| compound | symmetry | system | functional | remark | result |
|---|---|---|---|---|---|
| RbCl2F | P4/mmm | +1% uniaxial strain along [100], other dimensions held | HSE06 | - | lowest Γ-point phonon frequency excluding acoustic modes (imaginary reported as negative) 56.96 cm⁻¹ |
| Ga4Cu2Fe | I4/mmm | -2% biaxial strain in the (100) plane | r²SCAN | - | lowest Γ-point phonon frequency excluding acoustic modes (imaginary reported as negative) 63.72 cm⁻¹ |
| SnSb2S2Te2 | R3m | +1.6% uniaxial strain along [1-100] | rVV10 | - | lowest Γ-point phonon frequency excluding acoustic modes (imaginary reported as negative) 19.81 cm⁻¹ |
| RhPt5 | Cmmm | -1.5% biaxial strain in the (010) plane | PBEsol | - | lowest Γ-point phonon frequency excluding acoustic modes (imaginary reported as negative) 102.9 cm⁻¹ |
| ordered In0.8Al0.2As0.2P0.8 | R3m | - | PET-MAD-S 1.6+D3(BJ) (machine-learned potential) | - | lowest Γ-point phonon frequency excluding acoustic modes (imaginary reported as negative) 36.33 cm⁻¹; κl,avg (300 K) 22.64 W/m-K; in-plane (⊥ c) lattice thermal conductivity at 300 K 26.22 W/m-K; lattice thermal conductivity parallel to c (300 K) 15.48 W/m-K; isotropic average of the lattice thermal conductivity tensor at 300 K in the absence of isotopic disorder 22.70 W/m-K |
| Sm2SbO2 | I4/mmm | - | PBEsol | - | lowest Γ-point phonon frequency excluding acoustic modes (imaginary reported as negative) 65.33 cm⁻¹ |
| ordered GaP0.4Sb0.6 | R3m | - | PET-OMAD-S (machine-learned potential) | - | lowest Γ-point phonon frequency excluding acoustic modes (imaginary reported as negative) 34.29 cm⁻¹ |
| Mn3V | Pm-3m | - | PBEsol | - | lowest Γ-point phonon frequency excluding acoustic modes (imaginary reported as negative) 152.6 cm⁻¹ |
| NbTi3C4 | Pmmm | - | PBEsol | - | lowest Γ-point phonon frequency excluding acoustic modes (imaginary reported as negative) 205.8 cm⁻¹; λ 0.405; electron mean free path (EMFP) at 300 K 8.367 nm |
| ordered Cs0.5K0.5Li2As0.5P0.5 | Pmm2 | - | HSE06 | - | lowest Γ-point phonon frequency excluding acoustic modes (imaginary reported as negative) 49.66 cm⁻¹ |
| MoY2O2 | I4/mmm | - | HSE06 | not the ground state | lowest Γ-point phonon frequency excluding acoustic modes (imaginary reported as negative) 91.91 cm⁻¹ |
| Zn2Cu2MgSr | P-3m1 | on the lattice of SrMgAu2Zn2 | PBEsol | - | lowest Γ-point phonon frequency excluding acoustic modes (imaginary reported as negative) 68.06 cm⁻¹ |
| AlMo3 | Cmcm | - | EAM (force field) | - | lowest Γ-point phonon frequency excluding acoustic modes (imaginary reported as negative) 139.3 cm⁻¹ |
| Al7P2As3Sb2 | R3m | - | SevenNet-l3i5 (machine-learned potential) | - | lowest Γ-point phonon frequency excluding acoustic modes (imaginary reported as negative) 34.72 cm⁻¹ |
| NiPt7 | Fm-3m | -1% biaxial strain in the (001) plane | r²SCAN | - | lowest Γ-point phonon frequency excluding acoustic modes (imaginary reported as negative) 76.86 cm⁻¹ |
| GaTlCu2Se4 | I-42m | - | N12 | - | lowest Γ-point phonon frequency excluding acoustic modes (imaginary reported as negative) 50.54 cm⁻¹ |
| Ge9C | R3m | +1.6% uniaxial strain along [0001], other dimensions held | r²SCAN | - | lowest Γ-point phonon frequency excluding acoustic modes (imaginary reported as negative) 51.30 cm⁻¹ |
| h-BN | P6_3/mmc | +3% shear strain between [0001] and [1-100] | GFN1-xTB (tight binding) | - | lowest Γ-point phonon frequency excluding acoustic modes (imaginary reported as negative) 11.13 cm⁻¹ |
| CrVMoTaC2 | P4mm | +1% uniaxial strain along [110] | HSE06 | - | lowest Γ-point phonon frequency excluding acoustic modes (imaginary reported as negative) 149.4 cm⁻¹ |
| ZnLiCsSe2 | I-4m2 | - | r²SCAN | - | lowest Γ-point phonon frequency excluding acoustic modes (imaginary reported as negative) 57.46 cm⁻¹; ε∞ (isotropic average) 4.705; directionally averaged long-wavelength refractive index 2.169; signed birefringence (nε − nω) -0.155 |
| In2Ga4AsP3Sb2 | C2 | on the lattice of In2Al4AsP3Sb2 | r²SCAN | - | lowest Γ-point phonon frequency excluding acoustic modes (imaginary reported as negative) 49.53 cm⁻¹ |
| Ga2PtRhTi2 | P-6m2 | +2.4% biaxial strain in the (0001) plane, other dimensions held | HSE06 | - | lowest Γ-point phonon frequency excluding acoustic modes (imaginary reported as negative) 60.59 cm⁻¹ |
| InGa2BP4 | Pm | on the lattice of InGa2BAs4 | r²SCAN | - | lowest Γ-point phonon frequency excluding acoustic modes (imaginary reported as negative) 73.07 cm⁻¹ |
| PtCd2 | Fm-3m | - | HSE06 | - | lowest Γ-point phonon frequency excluding acoustic modes (imaginary reported as negative) 119.4 cm⁻¹ |
| NaHgSbS4 | I-4 | - | r²SCAN | - | lowest Γ-point phonon frequency excluding acoustic modes (imaginary reported as negative) 35.84 cm⁻¹; ε∞ (isotropic average) 4.678; directionally averaged long-wavelength refractive index 2.163; signed birefringence (nε − nω) 0.017 |
| Al3RhRu2 | Cmmm | - | HSE06 | - | lowest Γ-point phonon frequency excluding acoustic modes (imaginary reported as negative) 137.4 cm⁻¹ |
| Cd2ZnSe3 | Cc | - | HSE06 | - | lowest Γ-point phonon frequency excluding acoustic modes (imaginary reported as negative) 40.60 cm⁻¹ |
| GdCuOSe | P4/nmm | +2.25% uniaxial strain along [100] | PBEsol | - | lowest Γ-point phonon frequency excluding acoustic modes (imaginary reported as negative) 55.53 cm⁻¹ |
| FeSi-type CoSi | - | +3% uniaxial strain along [111], other dimensions held | vdW-DF2 | - | lowest Γ-point phonon frequency excluding acoustic modes (imaginary reported as negative) 122.8 cm⁻¹ |
| Ga2Se2Te | I4_1md | +1% uniaxial strain along [001], other dimensions held | PBEsol | - | lowest Γ-point phonon frequency excluding acoustic modes (imaginary reported as negative) 38.15 cm⁻¹; ε∞ (isotropic average) 7.256; directionally averaged long-wavelength refractive index 2.694; signed birefringence (nε − nω) -0.118 |
| CuAl | P4/mmm | - | PBEsol | - | lowest Γ-point phonon frequency excluding acoustic modes (imaginary reported as negative) 240.9 cm⁻¹ |
| MgCd3S2Se2 | R3m | at 4.5 GPa | PBEsol | - | lowest Γ-point phonon frequency excluding acoustic modes (imaginary reported as negative) 20.57 cm⁻¹ |